We ran DFT (r2SCAN) on tetragonal PdSb2O6 in P4_2/mnm (at 600 K) and found that its lattice thermal conductivity is 12 W/mK, its lattice contribution to thermal conductivity in the isotopically pure limit is 12 W/mK, its lattice thermal conductivity at a grain size of 100 nm is 8.0 W/mK, its phononic thermal diffusivity is 3.6 mm²/s, its volumetric heat capacity at constant volume is 3.19 MJ/(m³ K) and its C_v-weighted anharmonic phonon linewidth as % of frequency is 2.0.
We ran r2SCAN+rVV10 with HSE06 band edges on Mg on Y's site in BaYCuSe3 in Cmcm (in the growth that favours it most) and found that its defect formation energy E^f for a mid-gap Fermi level is -0.02 eV.
When triclinic C4H5NO4S in P-1 (+1.5% biaxial strain in the (001) plane) is calculated with r2SCAN+D3(BJ), the strain energy is 0.307 meV per atom and the mean in-plane stress σ_∥ (positive = tensile) is 0.301 GPa.
We ran r2SCAN+rVV10 on rhombohedral AgYTeS in R-3m and found that its m*_DOS (electrons) is 2.2 m0, its electron effective density of states (Nc) at 300 K is 8.2e+19 cm^-3, its E_CB2 − E_CB1 is 0.51 eV, its effective mass of holes is 1.0 m0, its m*_DOS,h is 2.7 m0 and its VB effective density of states at 300 K is 1.1e+20 cm^-3.